First-principles data

We ran PBEsol on orthorhombic LuB₂C in Pbam and found that its volume of the conventional unit cell (16 atoms) is 157.7 Å³ and its volume per atom is 9.858 Å³.
When rhombohedral Zn₃Mg₂Se₄Te in R3m is calculated with LDA, the unit cell volume (hexagonal axes, 30 atoms) is 736.3 Å³.
When In4Se3 in P-3m1 is calculated with r²SCAN+D4, the unit cell volume (7 atoms) is 218.8 Å³.
We ran PBEsol on monoclinic Nb₂TaW₆ intermetallic in C2/m and found that its volume of the unit cell (Z = 2) is 291.5 Å³ and its volume per atom is 16.20 Å³.
When NaNbO3 in R3c is calculated with LDA, the cell volume V (hexagonal axes) is 345.7 Å³ and the number of formula units Z is 6.
When TaO2(NO3) in Cmce is calculated with r²SCAN+rVV10, the cell volume (56 atoms) is 705.0 Å³.
When cubic Co₄HfV₃ intermetallic in Im3̄m is calculated with HSE06, the cell volume V is 214.9 Å³, the number of atoms in the cell is 16 and the volume per atom is 13.43 Å³.
When MgSnF6 in Fm-3m is calculated with optB88-vdW, the volume of the conventional unit cell is 514.9 Å³ and the number of atoms in the cell is 32.
We ran HSE06 on tetragonal titanium gallium antimonide (TiGaSb) in P4/nmm and found that its cell volume (Z = 2) is 114.5 Å³ and its volume per atom is 19.08 Å³.
We ran r2SCAN on triclinic CoNiPd₂ intermetallic in P1̄ and found that its volume of the unit cell is 104.7 Å³ and its number of atoms in the cell is 8.
When monoclinic sodium cobalt nitride (NaCoN) in P2₁/c is calculated with r2SCAN, the volume of the unit cell is 160.0 Å³ and the number of atoms in the cell is 12.
When tetragonal silver aluminum sulfide (AgAl₂S₄) in P4̄2m is calculated with LDA, the unit cell volume (7 atoms) is 143.5 Å³.
We ran r2SCAN on rhombohedral VZn₃Ga₃ intermetallic in R3̄m and found that its unit cell volume (hexagonal axes, Z = 3) is 326.3 Å³ and its volume per atom is 15.54 Å³.
When triclinic Mg₂SiGePAs₃ in P1 is calculated with PET-OMAD-S (machine-learned potential), the unit cell volume (8 atoms) is 186.2 Å³.
When tetragonal Sr₃CaMg₂ intermetallic in P4/mmm is calculated with r2SCAN, the cell volume is 247.7 Å³ and the number of formula units Z is 1.
When α-Mg3Bi2 in P-3m1 is calculated with r2SCAN, the cell volume V is 139.6 Å³ and the number of formula units Z is 1.